C2F4 (space group P21/c); HSE06+D3; lowest optical-branch frequency at the BZ center (negative for an imaginary mode) 48.72 1/cm
cubic HfO2(111) with a LaRh2(111) overlayer; r2SCAN+rVV10 (remark: this method failed a lab check: work of separation); ideal work of separation 1.51 J m⁻²